We ran r²SCAN+rVV10 on PaTl3Po4 in Cmmm and found that its distance to the next valence band is 0.67 eV.
We ran r²SCAN+rVV10 on C14H18Cl2N2O2 in P-1, no. 2 and found that its distance to the next valence band is 0.87 eV.
We ran r2SCAN on ZrOSe in P2_13, no. 198 and found that its distance to the next valence band is 0.00 eV.
We ran r2SCAN on AlLiK2H6 in R-3m, no. 166 and found that its distance to the next valence band is 0.89 eV.
We ran r²SCAN+rVV10 on Sc2SnSe4 in Fd-3m and found that its distance to the next valence band is 0.00 eV.
We ran r²SCAN+rVV10 on ordered SrSe0.5S0.5 in P4/nmm, no. 129 and found that its distance to the next valence band is 0.00 eV.
We ran r2SCAN on potassium lead sulfate in R-3m, no. 166 and found that its distance to the next valence band is 0.24 eV.
When CaScS2F in P4/nmm is calculated with r2SCAN, the distance to the next valence band is 0.00 eV.